First-principles data

Crystal; Symmetry; Functional; Result
D022 NbAl3; -; r²SCAN; cell volume (Z = 2) 126.1 Å³
TaMo; Fd-3m; GGA-PBEsol; "unit cell volume 261.3 Å³; number of atoms in the cell 16"
Ag5Cl3Br2; Immm; GGA-PBEsol; unit cell volume (20 atoms) 426.3 Å³
Y3Ag2Al7; #166; r²SCAN; unit-cell volume (hexagonal axes, 36 atoms) 696.6 Å³
Al2GaP2As; #44; GGA-PBEsol; "conventional cell volume 253.8 Å³; number of formula units Z 2"
CsRb3Te2; #115; r²SCAN; unit cell volume (6 atoms) 325.3 Å³
CaHfV2O8; #82; r²SCAN; unit cell volume (120 atoms) 1337 Å³
BaIrGe2; R-3m; LDA; unit cell volume (hexagonal axes, 12 atoms) 263.4 Å³